DFT results

According to r2SCAN, C15 CaNi$_{2}$ [Fd$\bar{3}$m] (remark: the magnetic order is undecided) has a total moment μ$_{tot}$ of 0.4 μB per formula unit.